Computed values

| crystal | symmetry | theory | result |
|---|---|---|---|
| Lu₂ZnIn | No. 123 | DFT-PBEsol | volume of the unit cell 87.86 Å³; number of atoms in the cell 4 |
| MgZnSe₂ | No. 186 | PET-OMat-S+D3(BJ) (machine-learned potential) | volume of the unit cell 194.2 Å³; number of formula units Z 2 |
| HfCrN | No. 129 | DFT-HSE06 | volume of the unit cell 70.44 Å³; number of atoms in the cell 6 |
| HfCuSi | No. 194 | DFT (LDA) | volume of the unit cell (6 atoms) 87.66 Å³; volume per atom 14.61 Å³ |
| Ru₃Co₂Ni | No. 156 | DFT-PBEsol | volume of the unit cell (Z = 1) 72.58 Å³ |
| Y₂ZnAl | No. 38 | HSE12 | volume of the unit cell 194.8 Å³; number of formula units Z 2; volume per atom 24.35 Å³ |
| V₃In | No. 223 | DFT-r2SCAN | volume of the unit cell 120.7 Å³; number of formula units Z 2 |
| Rb₂Si₂S₅ | No. 15 | r2SCAN+rVV10 | volume of the unit cell 1966 Å³; number of atoms in the cell 72 |